r2SCAN + SOC predicts that monoclinic CaSrBa2Te4 (No. 10) has an intrinsic conductivity normalised by the relaxation time τ at 900 K of 0.00029 ×10¹⁸ per Ω m s.
HSE06 + SOC predicts that Ba3Sc2S6 (I4/mmm) has an intrinsic conductivity normalised by the relaxation time τ at 900 K of 3.6e-05 ×10¹⁸ per Ω m s.
HSE06 + SOC gives monoclinic Al2GaSb3 (No. 9) an intrinsic conductivity normalised by the relaxation time τ at 900 K of 0.0030 ×10¹⁸ per Ω m s.
r2SCAN + SOC predicts that LiAgV2O4F4 (P2/c) (remark: The holes are so heavy that they may hop rather than move in bands, which the calculation assumes) has a conductivity-to-relaxation-time ratio (undoped, most conductive direction, 900 K) of 8.4e-05 ×10¹⁸ per Ω m s, an undoped electrical conductivity over relaxation time along the second principal axis at 900 K of 2.3e-05 ×10¹⁸ per Ω m s and a relaxation-time-normalized conductivity at 900 K (undoped, third-highest principal value) of 4.2e-06 ×10¹⁸ per Ω m s.
HSE06 + SOC gives β-CaGe2 an intrinsic conductivity normalised by the relaxation time τ at room temperature of 49 ×10¹⁸ per Ω m s, an intrinsic conductivity normalised by the relaxation time τ at 600 K of 51 ×10¹⁸ per Ω m s and an intrinsic conductivity normalised by the relaxation time τ at 900 K of 54 ×10¹⁸ per Ω m s.
r2SCAN + SOC gives trigonal BiSiTe3 (No. 162) (remark: The undoped crystal's own electrons and holes change the coefficient by 10 μV/K or more up to 10¹⁹ per cm³ at 600 K and up to 10¹⁹ at 900 K, and the second set's often at heavier doping and lower temperature too. Those values, of which some even have their sign reversed, hang on the gap, and on giving electrons and holes the same relaxation time. r2SCAN usually makes a gap too narrow. HSE06 gives these bands a gap of 0.34 eV) an intrinsic electrical conductivity in the a direction divided by the relaxation time at room temperature of 0.0073 ×10¹⁸ per Ω m s, an intrinsic electrical conductivity in the a direction divided by the relaxation time at 600 K of 0.25 ×10¹⁸ per Ω m s, an intrinsic electrical conductivity in the a direction divided by the relaxation time at 900 K of 1.1 ×10¹⁸ per Ω m s, an intrinsic c-axis conductivity per unit relaxation time (σc/τ) at room temperature of 0.0028 ×10¹⁸ per Ω m s, an intrinsic c-axis conductivity per unit relaxation time (σc/τ) at T = 600 K of 0.093 ×10¹⁸ per Ω m s and an intrinsic c-axis conductivity per unit relaxation time (σc/τ) at T = 900 K of 0.44 ×10¹⁸ per Ω m s.
r2SCAN + SOC predicts that hexagonal NiWP2 (No. 194) (remark: The undoped crystal's own electrons and holes change the coefficient by 10 μV/K or more up to 10²¹ per cm³ at 300 K, up to 10²¹ at 600 K and up to 10²¹ at 900 K, and the second set's often at heavier doping and lower temperature too. Those values, of which some even have their sign reversed, hang on the overlap, and on giving electrons and holes the same relaxation time. r2SCAN can close a real gap. HSE06 gives these bands no gap) has an intrinsic conductivity normalised by the relaxation time τ at room temperature of 230 ×10¹⁸ per Ω m s, an intrinsic conductivity normalised by the relaxation time τ at 600 K of 230 ×10¹⁸ per Ω m s and an intrinsic conductivity normalised by the relaxation time τ at 900 K of 230 ×10¹⁸ per Ω m s.
r2SCAN + SOC predicts that monoclinic As2SeS2 (No. 14) (remark: The undoped crystal's own electrons and holes change the coefficient by 10 μV/K or more up to 10¹⁸ per cm³ at 900 K, and the second set's often at heavier doping and lower temperature too. Those values hang on the gap, and on giving electrons and holes the same relaxation time. r2SCAN usually makes a gap too narrow. HSE06 gives these bands a gap of 1.80 eV) has an intrinsic conductivity normalised by the relaxation time τ at 600 K of 2.8e-05 ×10¹⁸ per Ω m s and an intrinsic conductivity normalised by the relaxation time τ at 900 K of 0.0032 ×10¹⁸ per Ω m s.